Q: What does DFT (r2SCAN) give for RbK2Al3F12 (R-3m)?
A: The quadrupole coupling size (K) is 2.79 MHz, the highest NQR line (K) is 1.39 MHz, the field gradient Vzz (Al) is -3.35 ×10²¹ V/m², the field gradient's asymmetry (Al) is 0.06, the quadrupole coupling size (Al) is 11.9 MHz and the highest NQR line (Al) is 3.56 MHz.

Q: What does DFT (r2SCAN) give for GaPdRhZr (I-4m2)?
A: The quadrupole coupling size (Ga) is 6.68 MHz and the highest NQR line (Ga) is 3.34 MHz.

Task: estimate the DFT (r2SCAN) result for orthorhombic Cl3KMg.
Answer: quadrupole coupling size (Mg) 0.184 MHz and highest NQR line (Mg) 0.053 MHz

Task: estimate the DFT (r2SCAN) result for Ca4Cs3F12 (Im-3m).
Answer: quadrupole coupling size (Ca) 1.07 MHz, highest NQR line (Ca) 0.229 MHz, field gradient Vzz (F) 1.38 ×10²¹ V/m² and field gradient's asymmetry (F) 0.44

Task: estimate the DFT (r2SCAN) result for TiNbFe2 (P4/mmm).
Answer: quadrupole coupling size (Nb) 4.57 MHz, highest NQR line (Nb) 0.762 MHz, field gradient Vzz (Fe) -0.15 ×10²¹ V/m² and field gradient's asymmetry (Fe) 0.23

Q: What does DFT (r2SCAN) give for Ga4Pd8Sr (I4/mmm)?
A: The quadrupole coupling size (Ga) is 25.7 MHz and the highest NQR line (Ga) is 12.9 MHz.

Q: What does DFT (r2SCAN) give for MgHfN2 (I41/amd)?
A: The quadrupole coupling size (Hf) is 527 MHz, the highest NQR line (Hf) is 113 MHz, the field gradient Vzz (N) is 0.82 ×10²¹ V/m², the field gradient's asymmetry (N) is 0.83, the quadrupole coupling size (N) is 0.404 MHz and the highest NQR line (N) is 0.387 MHz.

Q: What does r²SCAN+rVV10 give for BaCuCmTe3 (Cmcm)?
A: The quadrupole coupling size (Cu) is 4.31 MHz and the highest NQR line (Cu) is 2.28 MHz.

Task: estimate the r²SCAN+rVV10 result for Sr2MnGaSe5 (Cmc21).
Answer: quadrupole coupling size (Ga) 18.0 MHz and highest NQR line (Ga) 9.25 MHz

Q: What does r²SCAN+rVV10 give for ClNbO2 (Pnma)?
A: The quadrupole coupling size (Cl) is 23.5 MHz and the highest NQR line (Cl) is 12.2 MHz.

Task: estimate the DFT (r2SCAN) result for HfMgO6Y2 (R3).
Answer: quadrupole coupling size (Hf) 660 MHz and highest NQR line (Hf) 141 MHz

Task: estimate the DFT (r2SCAN) result for Al2IrNi2PdTi2 (P-4m2).
Answer: quadrupole coupling size (Pd) 8.60 MHz, highest NQR line (Pd) 2.46 MHz, field gradient Vzz (Al) 0.34 ×10²¹ V/m², field gradient's asymmetry (Al) 0.92, quadrupole coupling size (Al) 1.20 MHz and highest NQR line (Al) 0.322 MHz